First-principles data

r²SCAN+rVV10 run on rhombohedral GeSb2Te4(0001) with a D022 NbGa3(112) overlayer finished: shortest distance across = 2.83 Å
r2SCAN run on Al9 Mn1 Sr1 (space group P63/mmc, #194) finished: net magnetic moment = 0.00 μB/atom
r2SCAN run on Cu1 F4 Na1 (space group Cmc21, #36) finished: distance to the next valence band of its spin = 0.00 eV
HSE06 run on melt-quenched amorphous TiO (atomic ratio Ti:O = 33.3:66.7), Cl_O, site-averaged (remark: this method missed its lab check; a learned potential made the glass) finished: vertical level above valence band (charge 0 to +1) = 2.50 eV, vertical level below conduction band (charge 0 to +1) = 1.74 eV